First-principles data

Formula; Symmetry; Functional; Remark; Optical absorption edge at 1 μm⁻¹ (direct transitions only) [eV]; Calculated absorption edge offset above Eg [eV]; Optical absorption edge at 10 μm⁻¹ (direct transitions only) [eV]; Direct absorption coefficient at 589 nm [per μm]; Ideal solar cell efficiency η (thickness L = 0.5 μm, direct absorption) [%]
Na3SnSi3O9F; C2/m; r2SCAN shifted to the HSE06 gap; -; 6.68; 0.70; 7.32; 0.00; 0.0
C16H16CuN2O10; P-1; r2SCAN+rVV10 shifted to the HSE06 gap; -; 3.08; 0.32; 3.69; 0.00; 2.8
C5H9N2O8Y; C222_1; r2SCAN+rVV10 shifted to the HSE06 gap; -; 6.45; 0.08; 6.78; 0.00; 0.0
TlLa(SO4)2; R-3m; r2SCAN shifted to the HSE06 gap; -; 6.87; 0.10; 7.13; 0.00; 0.0
C14H12N2O4; P-1; r2SCAN+rVV10 shifted to the HSE06 gap; -; 3.63; 0.02; 3.67; 0.00; 0.8
NaBiWO4(SO4); I-4; r2SCAN shifted to the HSE06 gap; -; 5.23; 0.02; 5.30; 0.00; 0.0
Cs2NaSc3F12; R-3m; r2SCAN shifted to the HSE06 gap; -; 8.93; 0.28; 9.07; 0.00; 0.0
PrBr3; P63/m; r2SCAN+rVV10 shifted to the HSE06 gap; 4f levels left out; 4.73; 0.23; 5.01; 0.00; 0.0